Simulation summary

According to DFT-r2SCAN, Ce2Zn (C2/c, No. 15) has a net moment per formula unit of 1.6 μB.

At the DFT-r2SCAN level, YFe3Al9 (C2/m, No. 12) shows a magnetic moment of 4.78 μB per formula unit.

At the r²SCAN+D3(BJ) level, VCl3 (C2/m, No. 12) (remark: another spin order may be lower) shows a magnetic moment of 2.0 μB/formula unit.

At the DFT-PBE level, AlB6 (Pm-3m, No. 221) shows a magnetic moment per formula unit of 0.00 μB.

At the r²SCAN+rVV10 level, PrZrCl7 (P-1, No. 2) (remark: 4f moments left out) shows a magnetic moment of 0.00 μB/formula unit.

According to DFT-r2SCAN, SrPtIn (Pnma, No. 62) has a magnetic moment of 0.00 μB/formula unit.

At the DFT-r2SCAN level, CaTaWC (P4/nmm, No. 129) shows a magnetic moment of 0.00 μB/formula unit.

According to DFT-r2SCAN, LaSnSb2 (P4/nmm, No. 129) has a net moment of 0.00 μB per formula unit.

At the r²SCAN+rVV10 level, Li4MgIn2SiTe4Se4 (P-42m, No. 111) shows a magnetic moment of 0.00 μB/formula unit.

According to r²SCAN+rVV10, Pd2Te3 (R-3m) has a total magnetic moment of 0.00 μB per formula unit.

According to DFT-r2SCAN, Zr2Ru5Si3 (Cmc21, No. 36) has a magnetic moment of 0.00 μB per formula unit.

At the DFT-PBEsol level, FePd3Ni2 (P2/m, No. 10) (remark: doubtful: it relaxed to a cell whose proportions differ from the given one's by over 8%; another spin order may be lower) shows a net moment of 5.48 μB per formula unit.